## AlB2-type YB2 in P6/mmm
r2SCAN+D3(BJ)-ATM results
volume of the conventional unit cell (Z = 1): 36.14 Å³

## CrCoNi6 in Amm2
r²SCAN results
volume of the conventional unit cell: 172.6 Å³
number of formula units Z: 2

## MgLa2CoCu in P4/mmm
MACE-MPA-0 (machine-learned potential) results
volume of the conventional unit cell: 132.2 Å³
number of atoms in the cell: 5

## CaNiCuSi2 in I-4m2
LDA results
volume of the conventional unit cell (Z = 2): 149.2 Å³
volume per atom: 14.92 Å³

## In3N2As in I-4m2
r²SCAN results
volume of the conventional unit cell: 230.5 Å³
number of formula units Z: 2
volume per atom: 19.21 Å³

## AgRuVO6 in C2/c
r²SCAN results
volume of the conventional unit cell: 410.8 Å³
number of formula units Z: 4
volume per atom: 11.41 Å³

## ordered GeTe0.75Se0.25 in R3m
r2SCAN+rVV10 results
volume of the conventional unit cell (hexagonal axes, 24 atoms): 635.3 Å³

## Ba3Sr2Ga2 in C2/m
r²SCAN results
volume of the conventional unit cell: 626.4 Å³
number of atoms in the cell: 14